Calculated properties

Formula	Space group	Case	Theory	Substitution energy [eV]
GaInO3	P6_3/mmc, No. 194	Ga-site Zn, 1 out of 6	PET-OMat-S (machine-learned potential)	2.3